Computed values

When CoAuSe₂ (R3̄m) is calculated with DFT-r2SCAN, the E above hull is 0.0 meV atom⁻¹, the atomisation energy per atom is 3.56 eV per atom, the electronic DOS g(EF) is 0.05 per eV per atom, the unrenormalised electronic heat capacity coefficient is 0.44 mJ/(mol K²), the theoretical density is 8.71 g/cm^3 and the ΔHf (incl. SOC) is -0.250 eV per atom.
When Mn2Pt2O7 (Fd-3m) is calculated with r2SCAN+U, the E above hull is 58 meV atom⁻¹, the electronic DOS g(EF) is 0.25 per eV per atom, the unrenormalised electronic heat capacity coefficient is 6.6 mJ/(mol K²), the theoretical density is 8.64 g/cm^3 and the ΔHf (incl. SOC) is -1.276 eV per atom.
We ran DFT-r2SCAN on Mg₄Pd₂Ag (R3̄m) and found that its E above hull is 38 meV atom⁻¹, its atomisation energy per atom is 3.01 eV per atom, its electronic DOS g(EF) is 0.36 per eV per atom, its unrenormalised electronic heat capacity coefficient is 6.02 mJ/(mol K²) and its theoretical density is 5.44 g/cm^3.
We ran DFT-r2SCAN on LaNi2GeP (I4mm) and found that its E above hull is 30 meV atom⁻¹, its atomisation energy per atom is 4.99 eV per atom, its electronic DOS g(EF) is 0.48 per eV per atom, its unrenormalised electronic heat capacity coefficient is 5.70 mJ/(mol K²) and its theoretical density is 7.32 g/cm^3.
When LaRh2Al2 (I4/mmm) is calculated with DFT-r2SCAN, the E above hull is 65 meV atom⁻¹, the atomisation energy per atom is 5.32 eV per atom, the electronic DOS g(EF) is 0.45 per eV per atom, the unrenormalised electronic heat capacity coefficient is 5.35 mJ/(mol K²) and the theoretical density is 6.99 g/cm^3.
When Hf₆ZnGa₂ (P6̄2m) is calculated with DFT-r2SCAN, the E above hull is 56 meV atom⁻¹, the atomisation energy per atom is 5.36 eV per atom, the electronic DOS g(EF) is 0.77 per eV per atom, the unrenormalised electronic heat capacity coefficient is 16.29 mJ/(mol K²), the theoretical density is 11.96 g/cm^3 and the ΔHf (incl. SOC) is -0.324 eV per atom.
We ran DFT-r2SCAN on Y₃Pd₄In₂ (C2/m) and found that its E above hull is 74 meV atom⁻¹, its atomisation energy per atom is 4.56 eV per atom, its electronic DOS g(EF) is 0.59 per eV per atom, its unrenormalised electronic heat capacity coefficient is 12.42 mJ/(mol K²) and its theoretical density is 7.90 g/cm^3.
When Ti₅Mn₄Ru (P4/mmm) is calculated with DFT-r2SCAN, the E above hull is 2 meV atom⁻¹, the atomisation energy per atom is 4.53 eV per atom, the electronic DOS g(EF) is 0.76 per eV per atom, the unrenormalised electronic heat capacity coefficient is 17.9 mJ/(mol K²) and the theoretical density is 6.68 g/cm^3.
We ran DFT-r2SCAN on Y₂Rh₅SnSi₂ (P4/mbm) and found that its E above hull is 32 meV atom⁻¹, its atomisation energy per atom is 5.80 eV per atom, its electronic DOS g(EF) is 0.44 per eV per atom, its unrenormalised electronic heat capacity coefficient is 10.4 mJ/(mol K²), its theoretical density is 8.64 g/cm^3 and its ΔHf (incl. SOC) is -0.990 eV per atom.
When BaMgIrZn₂ (P4/mmm) is calculated with DFT-r2SCAN, the E above hull is 32 meV atom⁻¹, the atomisation energy per atom is 3.10 eV per atom, the electronic DOS g(EF) is 0.53 per eV per atom, the unrenormalised electronic heat capacity coefficient is 6.30 mJ/(mol K²), the theoretical density is 6.67 g/cm^3 and the ΔHf (incl. SOC) is -0.328 eV per atom.
When Y₆AlSb₂ (P6̄2m) is calculated with r2SCAN+rVV10, the E above hull is 0.0 meV atom⁻¹, the atomisation energy per atom is 4.72 eV per atom, the electronic DOS g(EF) is 0.69 per eV per atom, the unrenormalised electronic heat capacity coefficient is 14.67 mJ/(mol K²), the theoretical density is 5.27 g/cm^3 and the ΔHf (incl. SOC) is -0.789 eV per atom.
We ran DFT-r2SCAN on MgCuAuGa (F4̄3m) and found that its E above hull is 117 meV atom⁻¹, its atomisation energy per atom is 3.22 eV per atom, its electronic DOS g(EF) is 0.20 per eV per atom, its unrenormalised electronic heat capacity coefficient is 1.92 mJ/(mol K²), its theoretical density is 9.56 g/cm^3 and its ΔHf (incl. SOC) is -0.260 eV per atom.